| Compound | Space group | Functional | Theoretical Eg [eV] |
|---|---|---|---|
| Pb2Hf | Cmcm | rMS-RPBEl | 0.00 |